DFT results

With an independent-particle absorption spectrum (r²SCAN+rVV10, shifted to HSE06's gap), we obtain for Sr$_{3}$SnCl$_{8}$ (I4/mmm, #139) an optical anisotropy Δn (589 nm) of 0.002, a refractive index at 589 nm of 1.89 and a calculated energy of the absorption threshold above the fundamental gap of 0.40 eV. Calculations on KCuS (Pnma) with an independent-particle absorption spectrum (r²SCAN+rVV10, shifted to HSE06's gap) yield an optical anisotropy Δn (589 nm) of 0.489, a refractive index at 589 nm of 2.07 and a calculated energy of the absorption threshold above the fundamental gap of 0.03 eV. Calculations on Y$_{3}$HgInCl$_{12}$ (Cm, #8) with an independent-particle absorption spectrum (r²SCAN+rVV10, shifted to HSE06's gap) yield an optical anisotropy Δn (589 nm) of 0.151, a refractive index at 589 nm of 1.88 and a calculated energy of the absorption threshold above the fundamental gap of 1.98 eV.